{"compound": "Ta2TiVC3", "space_group": "Cm, No. 8", "method": "PET-OMat-S (machine-learned potential)", "cell volume V [Å³]": 165.4, "number of formula units Z": 2, "volume per atom [Å³]": 11.81}
{"compound": "V2Ni4Al3Ga3", "space_group": "I4/mmm, No. 139", "method": "HSE06", "unit cell volume (24 atoms) [Å³]": 300.1, "volume per atom [Å³]": 12.50}
{"compound": "Al2O3", "space_group": "P3121", "method": "PBEsol", "volume of the unit cell [Å³]": 183.4, "number of formula units Z": 3}
{"compound": "RbNaAl2Si2", "space_group": "P4mm", "method": "PET-OMat-S (machine-learned potential)", "volume of the conventional unit cell [Å³]": 155.4, "number of atoms in the cell": 6}
{"compound": "HfZrC2", "space_group": "P4/mmm, No. 123", "method": "PET-OMat-S (machine-learned potential)", "volume of the conventional unit cell [Å³]": 51.17, "number of formula units Z": 1, "volume per atom [Å³]": 12.79}
{"compound": "Pt3Cu5", "space_group": "P4mm, No. 99", "method": "SevenNet-l3i5 (machine-learned potential)", "conventional cell volume [Å³]": 106.9, "number of formula units Z": 1, "volume per atom [Å³]": 13.36}
{"compound": "LuNi4Ge", "space_group": "F-43m, No. 216", "method": "HSE12s", "unit-cell volume [Å³]": 314.6, "number of formula units Z": 4}
{"compound": "BaMg2Au2", "space_group": "I4/mmm", "method": "HSE03+SOC", "cell volume (10 atoms) [Å³]": 254.0, "volume per atom [Å³]": 25.40}
{"compound": "EuPd2", "space_group": "Fd-3m", "method": "PBEsol", "unit cell volume [Å³]": 450.2, "number of atoms in the cell": 24, "volume per atom [Å³]": 18.76}
{"compound": "LiTiO2", "space_group": "I41/amd", "method": "MACE-MPA-0 (machine-learned potential)", "unit-cell volume (Z = 4) [Å³]": 145.2, "volume per atom [Å³]": 9.075}
{"compound": "HfGaAl", "space_group": "P-6m2, No. 187", "method": "PBEsol", "unit-cell volume [Å³]": 50.80, "number of atoms in the cell": 3}
{"compound": "FrNi(CO3)2", "space_group": "R-3, No. 148", "method": "r2SCAN+U", "volume of the conventional unit cell (hexagonal axes) [Å³]": 431.1, "number of atoms in the cell": 30}